## I-43d Y2C3(110) on F-43m NiMnSb(110)
r²SCAN+rVV10 results
work of separation W_sep: 2.10 J m-2
smallest cross-interface atomic separation: 1.84 Å
Φ(Y2C3) − Φ(NiMnSb): -2.15 eV

## AgPdCa4 [P4/mcc]
DFT (r2SCAN) results
elastic modulus c11: 61.5 GPa
elastic modulus c12: 25.0 GPa
elastic modulus c13: 18.9 GPa
elastic modulus c33: 53.9 GPa
elastic modulus c44: 10.3 GPa
elastic modulus c66: 18.1 GPa

## paraelectric CsH2PO4
PBE0 results
calculated band gap: 7.7 eV

## P21/c ZrO2(11-1) with a P63mc CdSe(10-10) overlayer
r²SCAN+rVV10 results
work of separation W_sep: 0.670 J m-2
smallest cross-interface atomic separation: 2.36 Å
interface dipole Δ: 0.685 eV

## MnBaN3 [Cmcm]
r²SCAN+rVV10 results
calculated band gap: 0.0 eV

## RuK2Br6 [C2/m]
r²SCAN+rVV10 results
net spin moment: 0.0 μB per atom

## CoNiPt2 [P4/mmm]
DFT (r2SCAN) results
imaginary part of the interband dielectric function at 3 eV: 15
imaginary part of the interband dielectric function at 5 eV: 5.9

## NbScAs2 [R3m]
DFT (r2SCAN) results
ΔE_f: -1.1 eV per atom

## Bi3Sr7O2 [I4/mmm]
r²SCAN+rVV10 results
incompressibility: 41 GPa

## In2Ni3Sb [P6/mmm]
MACE-MPA-0 (machine-learned potential) results
lowest ω_opt(Γ) (< 0 if imaginary): 54.71 cm^-1

## CdSbP [C2]
HSE06 + SOC results
intrinsic Seebeck coefficient at 600 K with DOS scattering: -281 μV/K
intrinsic Seebeck coefficient at 900 K with DOS scattering: -246 μV/K

## ScSiTe3 [P-31m], electrons
r²SCAN + SOC results
remark: The undoped crystal's own electrons and holes change the coefficient by 10 μV/K or more up to 10¹⁸ per cm³ at 600 K and up to 10¹⁹ at 900 K, and the second set's often at heavier doping and lower temperature too. Those values, of which some even have their sign reversed, hang on the gap, and on giving electrons and holes the same relaxation time. r2SCAN usually makes a gap too narrow. HSE06 gives these bands a gap of 0.97 eV
absolute Seebeck coefficient S(T = 300 K) at doping level N = 1e+18 cm⁻³: -550 μV/K
absolute Seebeck coefficient S(T = 300 K) at doping level N = 1e+19 cm⁻³: -355 μV/K
absolute Seebeck coefficient S(T = 300 K) at doping level N = 1e+20 cm⁻³: -177 μV/K
absolute Seebeck coefficient S(T = 300 K) at doping level N = 1e+21 cm⁻³: -50 μV/K

## GaFe4Ti3 [P4/mmm]
hybrid DFT (HSE06) results
remark: doubtful: it includes the strain energy of another functional's geometry
ΔE_f: 0.1 eV per atom

## Pd9MoV2 [P4/mmm]
DFT (r2SCAN) results
calculated band gap: 0.0 eV

## MnAs2F12 [P21]
r²SCAN+U+rVV10 results
energy barrier for interlayer sliding: 0.77 meV/Å²
sliding energy barrier (higher value if there are two interlayer gaps): 0.77 meV/Å²

## In5CuSr [Cmcm], non-spin-polarized
DFT (r2SCAN) results
ΔE_f: -0.3 eV per atom

## Ce2PdRh5B2 [I4/mmm]
DFT (r2SCAN) results
net spin moment: 0.1 μB per atom

## CaSr4Te5 [I4/mmm], (001) face, outermost layer SrTe, subsurface SrTe and CaTe
r²SCAN+rVV10 results
direction-averaged surface stress (tensile positive): 0.6 N/m

## Cm5O4(SeO3)2Cl3 [C2/m]
DFT (r2SCAN) results
energy above the hull (EAH): 3 meV atom⁻¹
cohesive energy: 5.48 eV per atom
volumetric mass density: 7.90 g/cm3
net magnetic moment: 0.00 μB per formula unit
formation energy E_f calculated with spin–orbit coupling (SOC): -2.646 eV per atom

## Ag3AsS4 [P-43n]
r²SCAN + SOC results
remark: The undoped crystal's own electrons and holes change the coefficient by 10 μV/K or more up to 10¹⁸ per cm³ at 600 K and up to 10¹⁹ at 900 K, and the second set's often at heavier doping and lower temperature too. Those values, of which some even have their sign reversed, hang on the gap, and on giving electrons and holes the same relaxation time. r2SCAN usually makes a gap too narrow. HSE06 gives these bands a gap of 1.38 eV
undoped electrical conductivity over relaxation time at 600 K: 0.011 ×10¹⁸ per Ω m s
undoped electrical conductivity over relaxation time at 900 K: 0.17 ×10¹⁸ per Ω m s

## In3GaBr6 [Cmc21]
r²SCAN+rVV10 results
calculated smallest valence-to-conduction band separation at the same k-point: 2.29 eV

## Ga4SiO8 [C2/m], substitutional F impurity at the O site, Wyckoff 4i, x = 0.15, y = 0, z = 0.21, growth conditions giving the defect its lowest formation energy
r²SCAN with HSE06 band edges results
E_f(q = +1, E_F = E_VBM): -2.69 eV
E_f(q = 0, E_F = E_VBM): 1.87 eV

## ZnGaInO4 [P2/m], defect pair of a substitutional Al impurity at the Ga site and a substitutional F impurity at the O site, ordered mixed crystal
hybrid DFT (HSE06) results
total magnetic moment in charge state +1: 0 μB

## Nb4SiC2 [Cmcm]
DFT (r2SCAN) results
elastic modulus c11: 387 GPa
elastic modulus c12: 169 GPa
elastic modulus c13: 164 GPa
elastic modulus c22: 328 GPa
elastic modulus c23: 200 GPa
elastic modulus c33: 378 GPa